Simulation summary

Pb3GeSe4 in #166 | rVV10 | unit cell volume (hexagonal axes) 1482 Å³ | number of formula units Z 6
YSi in #11 | optPBE-vdW | volume of the conventional unit cell 87.48 Å³ | number of atoms in the cell 4
MgCdHgS3 in C2221 | rMS-RPBEl | unit cell volume 609.0 Å³ | number of formula units Z 4 | volume per atom 25.37 Å³
Ba5SrO2Se4 in #12 | GGA-PBEsol | conventional cell volume 707.2 Å³ | number of formula units Z 2
CaPt3Si2 in #191 | GGA-PBE | unit-cell volume (Z = 1) 104.3 Å³ | volume per atom 17.38 Å³
MgO in Fm-3m | GGA-PBEsol | unit cell volume (8 atoms) 74.60 Å³
RuIrO4 in I41md | HISS | unit cell volume 245.4 Å³ | number of formula units Z 4
LaPtSb in #216 | r2SCANh | cell volume 317.9 Å³ | number of formula units Z 4
hcp Cd | GGA-PBEsol | volume of the unit cell 42.71 Å³ | number of atoms in the cell 2 | volume per atom 21.36 Å³
SrRh in #141 | r²SCAN | unit cell volume 436.6 Å³ | number of atoms in the cell 16
CuAu-ordered GaAs0.5P0.5 in #115 | LDA | unit cell volume 83.67 Å³ | number of atoms in the cell 4
rock-salt InTe | r2SCAN+rVV10 | unit cell volume 237.2 Å³ | number of atoms in the cell 8